Computed values

Within r2SCAN+U shifted to the HSE06 gap, NaVO(AsO4) [#14] is found to have a direct absorption onset at α = 1 μm⁻¹ of 3.37 eV, a calculated absorption onset relative to the band gap of 0.17 eV, a direct absorption onset at α = 10 μm⁻¹ of 5.12 eV, an optical absorption coefficient for vertical transitions at a wavelength of 589 nm of 0.00 per μm and an ideal PCE at 0.5 μm absorber thickness (direct transitions only) of 1.4 %. Within r2SCAN+rVV10 shifted to the HSE06 gap, C21H28Cl6O3 [#1] is found to have a direct absorption onset at α = 1 μm⁻¹ of 4.33 eV, a calculated absorption onset relative to the band gap of 0.38 eV, a direct absorption onset at α = 10 μm⁻¹ of 4.97 eV, an optical absorption coefficient for vertical transitions at a wavelength of 589 nm of 0.00 per μm and an ideal PCE at 0.5 μm absorber thickness (direct transitions only) of 0.0 %. C12H16Cd5Cl2N28O2 [#2] was studied in r2SCAN+rVV10 shifted to the HSE06 gap, where its direct absorption onset at α = 1 μm⁻¹ equals 4.69 eV, its calculated absorption onset relative to the band gap equals 0.12 eV, its direct absorption onset at α = 10 μm⁻¹ equals 5.75 eV, its optical absorption coefficient for vertical transitions at a wavelength of 589 nm equals 0.00 per μm and its ideal PCE at 0.5 μm absorber thickness (direct transitions only) equals 0.0 %. KHSiO3 [#64] was studied in r2SCAN shifted to the HSE06 gap, where its direct absorption onset at α = 1 μm⁻¹ equals 7.24 eV, its calculated absorption onset relative to the band gap equals 0.61 eV, its direct absorption onset at α = 10 μm⁻¹ equals 8.41 eV, its optical absorption coefficient for vertical transitions at a wavelength of 589 nm equals 0.00 per μm and its ideal PCE at 0.5 μm absorber thickness (direct transitions only) equals 0.0 %. the aluminum vanadium oxide AlVO4 [#63] was studied in r2SCAN shifted to the HSE06 gap, where its direct absorption onset at α = 1 μm⁻¹ equals 4.77 eV, its calculated absorption onset relative to the band gap equals 0.02 eV, its direct absorption onset at α = 10 μm⁻¹ equals 5.10 eV, its optical absorption coefficient for vertical transitions at a wavelength of 589 nm equals 0.00 per μm and its ideal PCE at 0.5 μm absorber thickness (direct transitions only) equals 0.0 %. Within r2SCAN shifted to the HSE06 gap, ordered BaZr0.25Ti0.75O3 [#166] is found to have a direct absorption onset at α = 1 μm⁻¹ of 4.03 eV, a calculated absorption onset relative to the band gap of 0.39 eV, a direct absorption onset at α = 10 μm⁻¹ of 4.58 eV, an optical absorption coefficient for vertical transitions at a wavelength of 589 nm of 0.00 per μm and an ideal PCE at 0.5 μm absorber thickness (direct transitions only) of 0.1 %. MgGeF6 [#148] was studied in r2SCAN shifted to the HSE06 gap, where its direct absorption onset at α = 1 μm⁻¹ equals 9.09 eV, its calculated absorption onset relative to the band gap equals 0.35 eV, its direct absorption onset at α = 10 μm⁻¹ equals 9.39 eV, its optical absorption coefficient for vertical transitions at a wavelength of 589 nm equals 0.00 per μm and its ideal PCE at 0.5 μm absorber thickness (direct transitions only) equals 0.0 %. Within r2SCAN+rVV10 shifted to the HSE06 gap, GaPSe2S2 [C2] is found to have a direct absorption onset at α = 1 μm⁻¹ of 3.44 eV, a calculated absorption onset relative to the band gap of 0.79 eV, a direct absorption onset at α = 10 μm⁻¹ of 3.73 eV, an optical absorption coefficient for vertical transitions at a wavelength of 589 nm of 0.00 per μm and an ideal PCE at 0.5 μm absorber thickness (direct transitions only) of 1.8 %. Within r2SCAN+U shifted to the HSE06 gap, the calcium tin vanadium oxide CaSnVO5 [#15] is found to have a direct absorption onset at α = 1 μm⁻¹ of 2.92 eV, a calculated absorption onset relative to the band gap of 0.08 eV, a direct absorption onset at α = 10 μm⁻¹ of 3.74 eV, an optical absorption coefficient for vertical transitions at a wavelength of 589 nm of 0.00 per μm and an ideal PCE at 0.5 μm absorber thickness (direct transitions only) of 3.6 %. Within r2SCAN shifted to the HSE06 gap, melilite-type Sm2Be2GeO7 (remark: 4f levels left out) is found to have a direct absorption onset at α = 1 μm⁻¹ of 6.36 eV, a calculated absorption onset relative to the band gap of 0.04 eV, a direct absorption onset at α = 10 μm⁻¹ of 7.01 eV, an optical absorption coefficient for vertical transitions at a wavelength of 589 nm of 0.00 per μm and an ideal PCE at 0.5 μm absorber thickness (direct transitions only) of 0.0 %. POCl2F [#14] was studied in r2SCAN+rVV10 shifted to the HSE06 gap, where its direct absorption onset at α = 1 μm⁻¹ equals 7.13 eV, its calculated absorption onset relative to the band gap equals 0.24 eV, its direct absorption onset at α = 10 μm⁻¹ equals 7.30 eV, its optical absorption coefficient for vertical transitions at a wavelength of 589 nm equals 0.00 per μm and its ideal PCE at 0.5 μm absorber thickness (direct transitions only) equals 0.0 %. ordered Cs1.5K0.5ZnH4 [#164] was studied in r2SCAN shifted to the HSE06 gap, where its direct absorption onset at α = 1 μm⁻¹ equals 5.02 eV, its calculated absorption onset relative to the band gap equals 0.28 eV, its direct absorption onset at α = 10 μm⁻¹ equals 5.25 eV, its optical absorption coefficient for vertical transitions at a wavelength of 589 nm equals 0.00 per μm and its ideal PCE at 0.5 μm absorber thickness (direct transitions only) equals 0.0 %. Within r2SCAN shifted to the HSE06 gap, the magnesium hafnium oxide MgHfO3 [#62] is found to have a direct absorption onset at α = 1 μm⁻¹ of 6.18 eV, a calculated absorption onset relative to the band gap of 0.09 eV, a direct absorption onset at α = 10 μm⁻¹ of 6.50 eV, an optical absorption coefficient for vertical transitions at a wavelength of 589 nm of 0.00 per μm and an ideal PCE at 0.5 μm absorber thickness (direct transitions only) of 0.0 %. Within r2SCAN+rVV10 shifted to the HSE06 gap, NbP2NCl12 [#15] is found to have a direct absorption onset at α = 1 μm⁻¹ of 3.69 eV, a calculated absorption onset relative to the band gap of 0.11 eV, a direct absorption onset at α = 10 μm⁻¹ of 3.97 eV, an optical absorption coefficient for vertical transitions at a wavelength of 589 nm of 0.00 per μm and an ideal PCE at 0.5 μm absorber thickness (direct transitions only) of 0.6 %. Within r2SCAN+rVV10 shifted to the HSE06 gap, C5H5Br2N3 [#60] is found to have a direct absorption onset at α = 1 μm⁻¹ of 3.68 eV, a calculated absorption onset relative to the band gap of 0.04 eV, a direct absorption onset at α = 10 μm⁻¹ of 3.76 eV, an optical absorption coefficient for vertical transitions at a wavelength of 589 nm of 0.00 per μm and an ideal PCE at 0.5 μm absorber thickness (direct transitions only) of 0.6 %. Within r2SCAN shifted to the HSE06 gap, Fr2HfTe3O12 [#166] is found to have a direct absorption onset at α = 1 μm⁻¹ of 3.89 eV, a calculated absorption onset relative to the band gap of 0.57 eV, a direct absorption onset at α = 10 μm⁻¹ of 4.58 eV, an optical absorption coefficient for vertical transitions at a wavelength of 589 nm of 0.00 per μm and an ideal PCE at 0.5 μm absorber thickness (direct transitions only) of 0.1 %. Within r2SCAN shifted to the HSE06 gap, HgB4O7 [#31] is found to have a direct absorption onset at α = 1 μm⁻¹ of 3.94 eV, a calculated absorption onset relative to the band gap of 0.39 eV, a direct absorption onset at α = 10 μm⁻¹ of 4.14 eV, an optical absorption coefficient for vertical transitions at a wavelength of 589 nm of 0.00 per μm and an ideal PCE at 0.5 μm absorber thickness (direct transitions only) of 0.1 %. Within r2SCAN shifted to the HSE06 gap, Cs2Cu(SeO3)2 [#12] is found to have a direct absorption onset at α = 1 μm⁻¹ of 3.03 eV, a calculated absorption onset relative to the band gap of 0.00 eV, an optical absorption coefficient for vertical transitions at a wavelength of 589 nm of 0.00 per μm and an ideal PCE at 0.5 μm absorber thickness (direct transitions only) of 2.9 %. Within r2SCAN shifted to the HSE06 gap, LiAlSnO4 [Imma] is found to have a direct absorption onset at α = 1 μm⁻¹ of 5.18 eV, a calculated absorption onset relative to the band gap of 0.31 eV, a direct absorption onset at α = 10 μm⁻¹ of 5.78 eV, an optical absorption coefficient for vertical transitions at a wavelength of 589 nm of 0.00 per μm and an ideal PCE at 0.5 μm absorber thickness (direct transitions only) of 0.0 %. Within r2SCAN+rVV10 shifted to the HSE06 gap, C5H12Br3Cu2N [P-1] is found to have a direct absorption onset at α = 1 μm⁻¹ of 3.80 eV, a calculated absorption onset relative to the band gap of 0.07 eV, a direct absorption onset at α = 10 μm⁻¹ of 5.35 eV, an optical absorption coefficient for vertical transitions at a wavelength of 589 nm of 0.00 per μm and an ideal PCE at 0.5 μm absorber thickness (direct transitions only) of 0.3 %. Tl3FeCl5 [I422] was studied in r2SCAN+U+rVV10 shifted to the HSE06 gap, where its direct absorption onset at α = 1 μm⁻¹ equals 3.64 eV, its calculated absorption onset relative to the band gap equals 0.28 eV, its direct absorption onset at α = 10 μm⁻¹ equals 4.79 eV, its optical absorption coefficient for vertical transitions at a wavelength of 589 nm equals 0.00 per μm and its ideal PCE at 0.5 μm absorber thickness (direct transitions only) equals 0.8 %. GaZrBr7 [Pc] was studied in r2SCAN+rVV10 shifted to the HSE06 gap, where its direct absorption onset at α = 1 μm⁻¹ equals 4.13 eV, its calculated absorption onset relative to the band gap equals 0.07 eV, its direct absorption onset at α = 10 μm⁻¹ equals 4.22 eV, its optical absorption coefficient for vertical transitions at a wavelength of 589 nm equals 0.00 per μm and its ideal PCE at 0.5 μm absorber thickness (direct transitions only) equals 0.0 %. Within r2SCAN+U shifted to the HSE06 gap, Cs2CoP4O12 [#14] is found to have a direct absorption onset at α = 1 μm⁻¹ of 6.27 eV, a calculated absorption onset relative to the band gap of 1.21 eV, a direct absorption onset at α = 10 μm⁻¹ of 8.11 eV, an optical absorption coefficient for vertical transitions at a wavelength of 589 nm of 0.00 per μm and an ideal PCE at 0.5 μm absorber thickness (direct transitions only) of 0.0 %. C3H11Br3InNSi [#14] was studied in r2SCAN+rVV10 shifted to the HSE06 gap, where its direct absorption onset at α = 1 μm⁻¹ equals 4.75 eV, its calculated absorption onset relative to the band gap equals 0.03 eV, its direct absorption onset at α = 10 μm⁻¹ equals 5.22 eV, its optical absorption coefficient for vertical transitions at a wavelength of 589 nm equals 0.00 per μm and its ideal PCE at 0.5 μm absorber thickness (direct transitions only) equals 0.0 %. C4H14Br2N2O [C2/c] was studied in r2SCAN+rVV10 shifted to the HSE06 gap, where its direct absorption onset at α = 1 μm⁻¹ equals 6.09 eV, its calculated absorption onset relative to the band gap equals 0.05 eV, its direct absorption onset at α = 10 μm⁻¹ equals 6.43 eV, its optical absorption coefficient for vertical transitions at a wavelength of 589 nm equals 0.00 per μm and its ideal PCE at 0.5 μm absorber thickness (direct transitions only) equals 0.0 %. Within r2SCAN+rVV10 shifted to the HSE06 gap, Fr2SeCl4 [I4/mmm] is found to have a direct absorption onset at α = 1 μm⁻¹ of 4.76 eV, a calculated absorption onset relative to the band gap of 1.29 eV, a direct absorption onset at α = 10 μm⁻¹ of 4.79 eV, an optical absorption coefficient for vertical transitions at a wavelength of 589 nm of 0.00 per μm and an ideal PCE at 0.5 μm absorber thickness (direct transitions only) of 0.3 %. Within r2SCAN shifted to the HSE06 gap, RbBa2P5O15 [#7] is found to have a direct absorption onset at α = 1 μm⁻¹ of 7.98 eV, a calculated absorption onset relative to the band gap of 0.84 eV, a direct absorption onset at α = 10 μm⁻¹ of 8.90 eV, an optical absorption coefficient for vertical transitions at a wavelength of 589 nm of 0.00 per μm and an ideal PCE at 0.5 μm absorber thickness (direct transitions only) of 0.0 %. (NH4)2PO3F [#33] was studied in r2SCAN+rVV10 shifted to the HSE06 gap, where its direct absorption onset at α = 1 μm⁻¹ equals 7.62 eV, its calculated absorption onset relative to the band gap equals 0.97 eV, its direct absorption onset at α = 10 μm⁻¹ equals 8.67 eV, its optical absorption coefficient for vertical transitions at a wavelength of 589 nm equals 0.00 per μm and its ideal PCE at 0.5 μm absorber thickness (direct transitions only) equals 0.0 %. Within r2SCAN shifted to the HSE06 gap, Rb2ZnCl2F2 [#139] is found to have a direct absorption onset at α = 1 μm⁻¹ of 6.08 eV, a calculated absorption onset relative to the band gap of 0.18 eV, a direct absorption onset at α = 10 μm⁻¹ of 6.95 eV, an optical absorption coefficient for vertical transitions at a wavelength of 589 nm of 0.00 per μm and an ideal PCE at 0.5 μm absorber thickness (direct transitions only) of 0.0 %. Hf(SeO3)2 [#14] was studied in r2SCAN shifted to the HSE06 gap, where its direct absorption onset at α = 1 μm⁻¹ equals 5.92 eV, its calculated absorption onset relative to the band gap equals 0.23 eV, its direct absorption onset at α = 10 μm⁻¹ equals 6.06 eV, its optical absorption coefficient for vertical transitions at a wavelength of 589 nm equals 0.00 per μm and its ideal PCE at 0.5 μm absorber thickness (direct transitions only) equals 0.0 %. Within r2SCAN+rVV10 shifted to the HSE06 gap, C10H14CuN4O12 [#2] is found to have a direct absorption onset at α = 1 μm⁻¹ of 5.42 eV, a calculated absorption onset relative to the band gap of 1.15 eV, a direct absorption onset at α = 10 μm⁻¹ of 5.79 eV, an optical absorption coefficient for vertical transitions at a wavelength of 589 nm of 0.00 per μm and an ideal PCE at 0.5 μm absorber thickness (direct transitions only) of 0.0 %. Within r2SCAN shifted to the HSE06 gap, the francium lithium fluoride FrLiF2 [#15] is found to have a direct absorption onset at α = 1 μm⁻¹ of 7.73 eV, a calculated absorption onset relative to the band gap of 0.10 eV, a direct absorption onset at α = 10 μm⁻¹ of 8.74 eV, an optical absorption coefficient for vertical transitions at a wavelength of 589 nm of 0.00 per μm and an ideal PCE at 0.5 μm absorber thickness (direct transitions only) of 0.0 %.